Calculated properties

| formula | space group | method | bandgap at room temperature calculated with r²SCAN+rVV10 [eV] |
|---|---|---|---|
| triclinic MgGaAlTe3Se | P1 | DFT-r2SCAN | 1.71 |